Crystal  Space group  Case  Method  Remark  Average Fermi velocity [10⁵ m/s]
rhombohedral Hf<sub>2</sub>GaC (hafnium gallium carbide)  R3m  at p = 2 GPa  HSE06  -  7.591
hexagonal Zn<sub>2</sub>SbTe  P-6m2  -  r2SCAN  doubtful  8.072